First-principles data

Formula & Symmetry & Case & Theory & Remark & Lowest stable charge [e] \\
\hline
anatase TiO2 & I4_1/amd, no. 141 & (Y_Ti + Y_Ti) complex & HSE06 & shallow levels aren't counted & -2 \\
monoclinic HfO2 & P2_1/c, no. 14 & Ba_Hf defect & HSE06 & shallow levels aren't counted & -2 \\